DFT results

[r2SCAN shifted to the HSE06 gap] KRbTeF6 [P3]: direct optical absorption onset E_onset at 1 μm⁻¹ = 6.37 eV, calculated absorption onset relative to the band gap = 0.11 eV, direct optical absorption onset E_onset at 10 μm⁻¹ = 6.37 eV, α at 589 nm (direct transitions only) = 0.00 per μm, ideal solar cell efficiency for a 0.5 μm thick absorber with direct absorption only = 0.0 %
[r2SCAN shifted to the HSE06 gap] RbMgCl3·6H2O [C2/c]: direct optical absorption onset E_onset at 1 μm⁻¹ = 6.78 eV, calculated absorption onset relative to the band gap = 0.09 eV, direct optical absorption onset E_onset at 10 μm⁻¹ = 7.42 eV, α at 589 nm (direct transitions only) = 0.00 per μm, ideal solar cell efficiency for a 0.5 μm thick absorber with direct absorption only = 0.0 %